crystal & symmetry & functional & stiffness coefficient c$_{11}$ [GPa] & stiffness coefficient c$_{12}$ [GPa] & stiffness coefficient c$_{13}$ [GPa] & stiffness coefficient c$_{22}$ [GPa] & stiffness coefficient c$_{23}$ [GPa] & stiffness coefficient c$_{33}$ [GPa] \\
\hline
Ti$_3$CTe & Cmcm & r2SCAN meta-GGA & 230 & 85.6 & 94.3 & 158 & 109 & 295 \\